Simulation summary

AgTiVO5 (C2/c, #15) / HSE06 / calculated direct band gap 2.85 eV / calculated band gap including spin-orbit coupling 2.74 eV